Li-Nb-Fe-Sn compound LiNbFeSn [#216] by mBEEF -> unit cell volume (16 atoms) 223.5 Å³
CuTe8S7O32 [#1] by DFT-r2SCAN -> unit cell volume (Z = 1) 753.6 Å³
SbO2At [Cmcm] by rVV10 -> unit cell volume (16 atoms) 347.2 Å³
Ni-Pt-Rh compound Ni5PtRh2 [#139] by DFT-r2SCAN -> unit cell volume (16 atoms) 195.8 Å³
manganese aluminum lead oxide MnAl2PbO6 [#146] by DFT-HSE06 (remark: not the ground state) -> unit cell volume (hexagonal axes, 30 atoms) 308.5 Å³, volume per atom 10.28 Å³
SnPbTeSe [#11] by PET-OMat-S (machine-learned potential) -> unit cell volume (Z = 2) 251.8 Å³
wurtzite ZnO [P63mc] by DFT-HSE06 -> unit cell volume 47.88 Å³, number of formula units Z 2, volume per atom 11.97 Å³
Ca-Pd-Cu compound CaPd3Cu2 [#191] by DFT-r2SCAN -> unit cell volume (Z = 1) 100.8 Å³
AlBe2AsSe2 [#36] by DFT-HSE06 -> unit cell volume 454.8 Å³, number of formula units Z 4, volume per atom 18.95 Å³
Au2Ca4AsP [#10] by r²SCAN+D3(BJ)-ATM -> unit cell volume 212.3 Å³, number of formula units Z 1
Ga2SrS2Se2 [#66] by SG4 -> unit cell volume (28 atoms) 686.4 Å³
hafnium nickel silicide HfNi2Si2 [#139] by DFT-r2SCAN -> unit cell volume 133.4 Å³, number of formula units Z 2
MgIrB [P-6m2] by DFT-r2SCAN -> unit cell volume (3 atoms) 42.60 Å³, volume per atom 14.20 Å³
Cu-Pt-Ni-Al compound CuPtNi2Al2 [#38] by DFT-PBEsol -> unit cell volume 148.6 Å³, number of atoms in the cell 12
lanthanum platinum nickel silicide LaPtNiSi [#160] by DFT-HSE06 -> unit cell volume (hexagonal axes) 226.9 Å³, number of atoms in the cell 12
Y-Mg-Ga compound YMgGa [#189] by DFT-r2SCAN -> unit cell volume 202.4 Å³, number of atoms in the cell 9
strontium chromium tin oxide Sr2CrSnO6 [#225] by SevenNet-0 (machine-learned potential) -> unit cell volume (40 atoms) 512.2 Å³, volume per atom 12.81 Å³
cesium sodium gadolinium hydride Cs2NaGdH6 [#225] by DFT-r2SCAN -> unit cell volume 804.4 Å³, number of atoms in the cell 40, volume per atom 20.11 Å³
tantalum tungsten chromium nitride Ta4WCr3N4 [#38] by MACE-MPA-0 (machine-learned potential) -> unit cell volume (Z = 2) 273.8 Å³, volume per atom 11.41 Å³
GaIn3Te2SeS [#8] by rVV10 -> unit cell volume 518.3 Å³, number of atoms in the cell 16
CsNa2CoF5 [P4/mbm] by PBE+U -> unit cell volume 296.3 Å³, number of formula units Z 2, volume per atom 16.46 Å³
ZnCu2GeSe4 [#42] by DFT-r2SCAN -> unit cell volume 697.1 Å³, number of formula units Z 4
Hf10FeSb5 [I422] by DFT-PBE -> unit cell volume (32 atoms) 672.6 Å³
PdNi3 [R-3m] by MACE-MPA-0 (machine-learned potential) -> unit cell volume (hexagonal axes, 12 atoms) 146.6 Å³, volume per atom 12.22 Å³